DFT results

formula & symmetry & functional & remark & result \\
\hline
monoclinic Rh$_3$Te$_4$ & C2/m & r²SCAN & - & maximum phonon frequency 193 cm-1; ⟨ω$_{ph}$⟩ 129 cm-1; Debye temp. (from avg. phonon frequency) 247 K; largest gap in the phonon spectrum 0 cm-1; zero-point energy (ZPE) 24.0 meV atom⁻¹; mass-specific isochoric heat capacity at 298 K 0.206 J/g·K \\
triclinic La$_2$SiO$_4$(CO$_3$) & P$\bar{1}$ & r²SCAN & - & maximum phonon frequency 1525 cm-1; zone-center wavenumber ν$_{LO}$ of the highest longitudinal mode 1525 cm-1; ⟨ω$_{ph}$⟩ 470 cm-1; Debye temp. (from avg. phonon frequency) 902 K; largest gap in the phonon spectrum 289 cm-1; zero-point energy (ZPE) 87.5 meV atom⁻¹ \\
LaAlO3 & Imma & r²SCAN & - & maximum phonon frequency 768 cm-1; ⟨ω$_{ph}$⟩ 374 cm-1; Debye temp. (from avg. phonon frequency) 717 K; largest gap in the phonon spectrum 8 cm-1; zero-point energy (ZPE) 69.5 meV atom⁻¹; mass-specific isochoric heat capacity at 298 K 0.437 J/g·K \\
tetragonal CaCu$_2$Si$_2$ & I4/mmm & r²SCAN & - & maximum phonon frequency 408 cm-1; ⟨ω$_{ph}$⟩ 213 cm-1; Debye temp. (from avg. phonon frequency) 410 K; largest gap in the phonon spectrum 75 cm-1; zero-point energy (ZPE) 39.7 meV atom⁻¹; mass-specific isochoric heat capacity at 298 K 0.505 J/g·K \\
rhombohedral ordered ZnTe$_{0.2}$Se$_{0.8}$ & R3m & r²SCAN & - & maximum phonon frequency 244 cm-1; zone-center wavenumber ν$_{LO}$ of the highest longitudinal mode 244 cm-1; ⟨ω$_{ph}$⟩ 147 cm-1; Debye temp. (from avg. phonon frequency) 282 K; largest gap in the phonon spectrum 0 cm-1; zero-point energy (ZPE) 27.3 meV atom⁻¹ \\
cubic ScZr$_6$N$_8$ & Fm$\bar{3}$m & r²SCAN & - & maximum phonon frequency 605 cm-1; ⟨ω$_{ph}$⟩ 356 cm-1; Debye temp. (from avg. phonon frequency) 683 K; largest gap in the phonon spectrum 51 cm-1; zero-point energy (ZPE) 66.2 meV atom⁻¹; mass-specific isochoric heat capacity at 298 K 0.409 J/g·K \\
Ag2S2O7 & P-1 & r²SCAN & - & maximum phonon frequency 1319 cm-1; zone-center wavenumber ν$_{LO}$ of the highest longitudinal mode 1319 cm-1; ⟨ω$_{ph}$⟩ 447 cm-1; Debye temp. (from avg. phonon frequency) 857 K; largest gap in the phonon spectrum 205 cm-1; zero-point energy (ZPE) 83.1 meV atom⁻¹ \\
triclinic ZnInAlTeSe$_3$ & P1 & r2SCAN+rVV10 & - & maximum phonon frequency 373 cm-1; zone-center wavenumber ν$_{LO}$ of the highest longitudinal mode 373 cm-1; ⟨ω$_{ph}$⟩ 159 cm-1; Debye temp. (from avg. phonon frequency) 306 K; largest gap in the phonon spectrum 99 cm-1; zero-point energy (ZPE) 29.7 meV atom⁻¹ \\
trigonal SrAg$_2$Se$_2$ & P$\bar{3}$m1 & r2SCAN+rVV10 & - & maximum phonon frequency 197 cm-1; zone-center wavenumber ν$_{LO}$ of the highest longitudinal mode 191 cm-1; ⟨ω$_{ph}$⟩ 103 cm-1; Debye temp. (from avg. phonon frequency) 198 K; largest gap in the phonon spectrum 0 cm-1; zero-point energy (ZPE) 19.2 meV atom⁻¹ \\
tetragonal ZnNi$_2$O$_4$ & I4$_1$/a & r2SCAN+U & may be too low, without LO-TO splitting & maximum phonon frequency 679 cm-1 \\
monoclinic AgZnNi$_2$F$_8$ & C2/m & r2SCAN+U & - & maximum phonon frequency 548 cm-1; zone-center wavenumber ν$_{LO}$ of the highest longitudinal mode 548 cm-1; ⟨ω$_{ph}$⟩ 258 cm-1; Debye temp. (from avg. phonon frequency) 496 K; largest gap in the phonon spectrum 0 cm-1; zero-point energy (ZPE) 48.1 meV atom⁻¹ \\
tetragonal Y$_2$Ge$_2$O$_7$ & P4$_3$2$_1$2 & r²SCAN & - & maximum phonon frequency 896 cm-1; zone-center wavenumber ν$_{LO}$ of the highest longitudinal mode 896 cm-1; ⟨ω$_{ph}$⟩ 378 cm-1; Debye temp. (from avg. phonon frequency) 726 K; largest gap in the phonon spectrum 121 cm-1; zero-point energy (ZPE) 70.4 meV atom⁻¹ \\